At the r²SCAN level, O<sub>8</sub>S<sub>2</sub>SrZn (R-3) (at 300 K) shows a lattice thermal conductivity along the a axis of 2.0 W m-1 K-1, a lattice thermal conductivity along the b axis of 2.0 W m-1 K-1 and a c-axis phonon thermal conductivity k<sub>ph</sub> of 1.6 W m-1 K-1.
At the r²SCAN level, As<sub>2</sub>CuO<sub>2</sub>Y<sub>2</sub>Zn (P-4m2) (at 600 K) (remark: metallic, and in good metals electrons carry most of the heat; the lattice part leaves out scattering by electrons, so may be too high) shows a lattice thermal conductivity κ<sub>L</sub> of 2.1 W m-1 K-1, a monoisotopic lattice thermal conductivity of 2.1 W m-1 K-1, a phonon thermal conductivity for a grain size of 100 nm of 1.9 W m-1 K-1, a lattice component of thermal diffusivity of 0.90 mm²/s, a heat capacity at constant volume (C<sub>v</sub>) of 2.38 MJ/(m³ K) and a heat-capacity-weighted anharmonic phonon linewidth as a percentage of frequency of 7.3.